Calculated properties

SrSc4Zn5 [P4/mmm] / r²SCAN / product of resistivity and electron mean free path along the least favourable axis: 51.5 ×10⁻¹⁶ Ω m²
Sr2AuGe3 [Fmmm] / r²SCAN / product of resistivity and electron mean free path along the least favourable axis: 132 ×10⁻¹⁶ Ω m²
ordered MgHf0.5Zr4.5 [P4/mmm] / r²SCAN / product of resistivity and electron mean free path along the least favourable axis: 31.5 ×10⁻¹⁶ Ω m²
Sr8CaMg2 [C2/m] / r²SCAN / product of resistivity and electron mean free path along the least favourable axis: 43.4 ×10⁻¹⁶ Ω m² / spin polarization of the current: 5 %